DFT results

AcF₃ (P6₃/mmc) by r2SCAN+rVV10 => cell volume 119.8 Å³, number of atoms in the cell 8, volume per atom 14.97 Å³